Crystal, Symmetry, Case, Theory, Result
AgHg2AlTe4, I-42m, La_Hg defect, r2SCAN+rVV10 with HSE06 band edges, (+1/0) thermodynamic transition level above the valence band edge 0.96 eV; (+1/0) thermodynamic transition level below the conduction band edge 0.00 eV
Cu2ZrTe2S, C2/m, -, r²SCAN, stiffness matrix element C44 16.2 GPa; stiffness matrix element C55 18.1 GPa; stiffness matrix element C66 23.1 GPa; stiffness matrix element C15 9.7 GPa; stiffness matrix element C25 4.6 GPa; stiffness matrix element C35 4.4 GPa
In2Ga3P3As2, R3m, "V_Ga^{0} defect (site 3 of 3), calculated in a cell of 40 atoms", r²SCAN, mean outward NN displacement Δr around the defect -0.089 angstrom; maximum atomic displacement in the host lattice 0.410 angstrom
ordered CdTe0.25Se0.75, Pmm2, (100)-oriented surface, r2SCAN+rVV10, surface energy σ 0.44 J m⁻²
Na10CaSi12, I-43m, -, HSE, calculated bandgap 1.37 eV
Pt3Se4, R-3m, -, vdW-DF-cx, average volume per atom 19.6 Å^3/atom
NaCd2PuO6, R3, -, HSE, calculated bandgap 2.85 eV
Mn2BiTe, P-6m2, -, r²SCAN, electric field gradient V_zz at Mn -0.91 ×10²¹ V/m²; Mn quadrupolar asymmetry parameter η_Q 0.00; unsigned quadrupole coupling constant (QCC) of Mn 7.29 MHz; highest Mn NQR frequency 2.19 MHz; electric field gradient V_zz at Bi -51.6 ×10²¹ V/m²; Bi quadrupolar asymmetry parameter η_Q 0.00
YAg2In2, I4/mmm, -, v2-sregTM, DOS near E_F (about ±0.2 eV) 0.495 states/eV per atom
TiCuGaAl, Pmmm, -, r²SCAN, electric field gradient V_zz at Ti 0.55 ×10²¹ V/m²; Ti quadrupolar asymmetry parameter η_Q 0.03; unsigned quadrupole coupling constant (QCC) of Ti 3.29 MHz; highest Ti NQR frequency 0.704 MHz; electric field gradient V_zz at Cu 3.25 ×10²¹ V/m²; Cu quadrupolar asymmetry parameter η_Q 0.31
Dy5Au2Sb, I4/mcm, -, r²SCAN, density of states at the Fermi energy including spin-orbit interaction 0.79 per eV per atom
CaCuMg14O16, Pmmm, -, r²SCAN, specific isochoric heat capacity c_v at T = 298 K 0.860 J/g·K
β-bismuth oxide, -, -, r²SCAN, hole effective mass m_h* in the (001) plane 4.9 mₑ; hole mass parallel to the c-axis 3.5 mₑ
Pd2V2O7, C2/c, -, HSE, calculated bandgap 2.65 eV
orthorhombic LaGaO3, Pnma, O 1s core level, HSE, BE relative to the VBM 526.36 eV
TiCoAl4, Amm2, "(010)-oriented surface, film 9.8 angstroms in thickness", vdW-DF3-opt2, work function 4.40 eV